DFT results

According to r2SCAN+rVV10 with HSE06 band edges, sulfur-site chlorine in beta-germanium disulfide (site 4e at 0.22 0.04 0.38, in the growth that favours it most) has a formation energy with Fermi level at valence band top (charge +1) of -0.80 eV, a formation energy with Fermi level at valence band top (charge 0) of 1.18 eV and a formation energy with Fermi level at valence band top (charge -1) of 3.56 eV. At the r2SCAN with HSE06 band edges level, a strontium interstitial in Sr2P6O17 (#4) (in the growth that favours it most) (remark: further charges may be stable) shows a formation energy with Fermi level at valence band top (charge +2) of -3.11 eV and a formation energy with Fermi level at valence band top (charge 0) of 4.81 eV. According to r2SCAN with HSE06 band edges, gallium-site magnesium in wurtz-stannite GaCd2AgS4 (in the growth that favours it most) has a formation energy with Fermi level at valence band top (charge +1) of 1.52 eV, a formation energy with Fermi level at valence band top (charge 0) of 1.07 eV and a formation energy with Fermi level at valence band top (charge -1) of 1.65 eV. According to r2SCAN with HSE06 band edges, germanium-site aluminum in CdBeGe2P4 (#82) (site 2b at 0 0 0.5, in the growth that favours it most) has a formation energy with Fermi level at valence band top (charge 0) of 0.85 eV and a formation energy with Fermi level at valence band top (charge -1) of 0.88 eV. At the r2SCAN with HSE06 band edges level, calcium-site erbium in AgCaP (#189) (in the growth that favours it most) shows a formation energy with Fermi level at valence band top (charge +1) of 0.72 eV and a formation energy with Fermi level at valence band top (charge 0) of 0.87 eV. According to r2SCAN with HSE06 band edges, oxygen-site fluorine in TiSrSiO5 (#15) (site 4e at 0 0.06 0.25, in the growth that favours it most) (remark: further charges may be stable; Its formation energy is below zero at every Fermi level, so either the crystal takes up this defect in bulk, or a competing phase that would limit it isn't listed) has a formation energy with Fermi level at valence band top (charge +1) of -4.01 eV and a formation energy with Fermi level at valence band top (charge 0) of -0.31 eV. According to r2SCAN+rVV10 with HSE06 band edges, a sulfur-on-selenium antisite defect in MoW2Se2S4 (#187) (in the growth that favours it most) (remark: Its formation energy is below zero at every Fermi level, so either the crystal takes up this defect in bulk, or a competing phase that would limit it isn't listed) has a formation energy with Fermi level at valence band top (charge 0) of -0.11 eV. According to r2SCAN+rVV10 with HSE06 band edges, interstitial Zn in 2H-MoS2 (P63/mmc) (in the growth that favours it most) (remark: further charges may be stable) has a formation energy with Fermi level at valence band top (charge +2) of 0.62 eV, a formation energy with Fermi level at valence band top (charge +1) of 1.15 eV and a formation energy with Fermi level at valence band top (charge 0) of 2.00 eV. At the r2SCAN with HSE06 band edges level, aluminum-site palladium in aluminum nitride (in the growth that favours it most) shows a formation energy with Fermi level at valence band top (charge -3) of 16.36 eV. According to r2SCAN with HSE06 band edges, oxygen-site fluorine in cubic double perovskite TaScBa2O6 (in the growth that favours it most) (remark: further charges may be stable) has a formation energy with Fermi level at valence band top (charge +1) of -3.29 eV and a formation energy with Fermi level at valence band top (charge 0) of 1.36 eV. According to r2SCAN+rVV10 with HSE06 band edges, S on Se's site in Rb2Se2 (P-62m) (site 2e at 0 0 0.3, in the growth that favours it most) has a formation energy with Fermi level at valence band top (charge 0) of 0.08 eV and a formation energy with Fermi level at valence band top (charge -2) of 3.75 eV. According to r2SCAN with HSE06 band edges, interstitial O in Ba3Al(BO3)3 (R-3) (in the growth that favours it most) has a formation energy with Fermi level at valence band top (charge +1) of 1.56 eV, a formation energy with Fermi level at valence band top (charge 0) of 2.57 eV, a formation energy with Fermi level at valence band top (charge -1) of 4.89 eV and a formation energy with Fermi level at valence band top (charge -2) of 7.63 eV. According to r2SCAN with HSE06 band edges, selenium-site fluorine in CuSrSbOSe2 (#11) (site 2e at 0.58 0.25 0.71, in the growth that favours it most) has a formation energy with Fermi level at valence band top (charge +1) of 0.77 eV, a formation energy with Fermi level at valence band top (charge 0) of 1.92 eV, a formation energy with Fermi level at valence band top (charge -1) of 2.85 eV, a formation energy with Fermi level at valence band top (charge -2) of 4.54 eV and a formation energy with Fermi level at valence band top (charge -3) of 6.31 eV. According to r2SCAN with HSE06 band edges, oxygen-site nitrogen in Aurivillius-phase W2Bi2O9 (#60) (site 8d at 0.09 0.47 0.99, in the growth that favours it most) has a formation energy with Fermi level at valence band top (charge +3) of -0.37 eV, a formation energy with Fermi level at valence band top (charge +2) of 0.46 eV, a formation energy with Fermi level at valence band top (charge 0) of 3.29 eV and a formation energy with Fermi level at valence band top (charge -1) of 4.48 eV. According to r2SCAN+rVV10 with HSE06 band edges, a vacancy on the tin sublattice in SnSr2S4 (#40) (in the growth that favours it most) (remark: further charges may be stable) has a formation energy with Fermi level at valence band top (charge +3) of -0.48 eV, a formation energy with Fermi level at valence band top (charge +2) of -0.39 eV, a formation energy with Fermi level at valence band top (charge +1) of 1.20 eV, a formation energy with Fermi level at valence band top (charge 0) of 2.53 eV, a formation energy with Fermi level at valence band top (charge -1) of 5.00 eV and a formation energy with Fermi level at valence band top (charge -2) of 7.15 eV.